formula & space group & theory & result \\
\hline
Mg$_{2}$PdP & Fm-3m, No. 225 & r²SCAN & share of sunlight that a flat surface absorbs 34 %; plasmonic quality −ε1/ε2 at 532 nm 0.49; reflectance at 532 nm 63 %; transmittance of daylight through a film 10 nm thick 22 %; contrast of the reflectance between polarisations at 532 nm 0 points \\
Li$_{2}$AgBi & Fm-3m, No. 225 & r²SCAN & share of sunlight that a flat surface absorbs 47 %; plasmonic quality −ε1/ε2 at 300 nm 0.96; reflectance at 300 nm 59 %; transmittance of daylight through a film 10 nm thick 11 %; contrast of the reflectance between polarisations at 300 nm 0 points; ratio of the second-greatest to the greatest of the three principal plasma energies 1 \\